Calculated properties

Q: What does r2SCAN+rVV10 give for P-3m1 SrMg2Bi2(0001) on C2/c Ta2O5(100)?
A: The interfacial work of separation is 0.76 J/m^2 and the shortest interatomic distance across the interface is 2.04 Å.

Q: What does r2SCAN+rVV10 give for R-3m MgAl2Se4(0001)/F-43m GaAs(111)A, lattice match 2?
A: The interfacial work of separation is 0.341 J/m^2, the shortest interatomic distance across the interface is 3.10 Å and the interface dipole potential step ΔV is -0.580 eV.

Q: What does r2SCAN+rVV10 give for I41/amd ZrSiO4(110)/Fm-3m CaSe(100)?
A: The interfacial work of separation is 0.544 J/m^2, the shortest interatomic distance across the interface is 2.29 Å and the interface dipole potential step ΔV is 0.491 eV.

Q: What does r2SCAN+rVV10 give for Cmc21 Si2N2O(110)/R-3c AlF3(01-12)?
A: The interfacial work of separation is 0.96 J/m^2, the shortest interatomic distance across the interface is 1.77 Å and the interface dipole potential step ΔV is 2.06 eV.

Q: What does r2SCAN+rVV10 give for Ru(0001) on MoN(10−11) (δ-MoN structure)?
A: The interfacial work of separation is 3.98 J/m^2, the Wad (capped at 2γ_metal) is 3.98 J/m^2, the contact angle is 76.9 ° and the metal–substrate distance is 1.73 Å.

Q: What does r2SCAN+rVV10 give for bilayer Nb3IrSe8 (remark: this method failed a lab check: work of separation)?
A: The work of adhesion is 0.345 J/m^2.

Task: estimate the r2SCAN+rVV10 result for Pnma PdGe(011)/R-3 CrGeTe3(0001) (remark: this method failed a lab check: work of separation).
Answer: interfacial work of separation 0.50 J/m^2

Q: What does r2SCAN+rVV10 give for Fm-3m LaSe(100)/Pnma YF3(010) (remark: this method failed a lab check: work of separation)?
A: The interfacial work of separation is 0.57 J/m^2.

Task: estimate the r2SCAN+rVV10 result for Fm-3m Mg2Ge(111)/P4mm BaTiO3(210).
Answer: interfacial work of separation 1.24 J/m^2, shortest interatomic distance across the interface 2.00 Å and interface dipole potential step ΔV 0.30 eV

Task: estimate the r2SCAN+rVV10 result for a RuAl(110)/MgO(001) stack (remark: this method failed a lab check: a work of adhesion's change between two substrates).
Answer: interfacial work of separation 0.90 J/m^2, Wad (capped at 2γ_metal) 0.90 J/m^2 and contact angle 132 °

Q: What does r2SCAN+rVV10 give for P-3m1 Sm2O2Se(01-11)/R-3m KLaO2(10-14)?
A: The interfacial work of separation is 0.781 J/m^2, the shortest interatomic distance across the interface is 2.31 Å and the interface dipole potential step ΔV is 1.76 eV.

Q: What does r2SCAN+rVV10 give for C2/c Bi2Se3O10(11-1)/Fm-3m CaSe(100)?
A: The interfacial work of separation is 0.545 J/m^2, the shortest interatomic distance across the interface is 2.23 Å and the interface dipole potential step ΔV is 0.721 eV.

Task: estimate the r2SCAN+rVV10 result for I-42d ZnSiAs2(110) on R-3m TlErS2(0001).
Answer: interfacial work of separation 0.30 J/m^2, shortest interatomic distance across the interface 2.79 Å and interface dipole potential step ΔV 0.71 eV

Q: What does r2SCAN+rVV10 give for Cu3Au(111) on TaN-ended Ta2N(11−21) (ε-Fe2N structure)?
A: The interfacial work of separation is 3.15 J/m^2, the Wad (capped at 2γ_metal) is 3.15 J/m^2, the contact angle is 20.6 ° and the metal–substrate distance is 2.13 Å.

Q: What does r2SCAN+rVV10 give for Pm-3m LaPd3(110)/Pnnm CrB4(001)?
A: The interfacial work of separation is 3.35 J/m^2, the shortest interatomic distance across the interface is 2.12 Å and the Φ(film) − Φ(substrate) is -0.673 eV.

Task: estimate the r2SCAN+rVV10 result for Fd-3m LuRh2(111)/Pna21 BeSiN2(010) (remark: this method failed a lab check: work of separation).
Answer: interfacial work of separation 2.82 J/m^2